DFT results

* Na2CdO2 in Pbcn: r²SCAN unit cell volume (20 atoms) 291.2 Å³